DFT results

CsSnTe3 (space group P-1) | DFT-PBEsol | θ_D^el: 93.86 K
Nb4Te5S3 (space group Cm) | r²SCAN+D3(BJ) | mass per unit volume: 6.246 g cm⁻³ | ⟨d_NN⟩: 2.600 Å | a-axis length: 12.25 Å | lattice constant b: 7.102 Å | unit-cell parameter c: 6.769 Å | interaxial angle β in the conventional cell: 93.05 °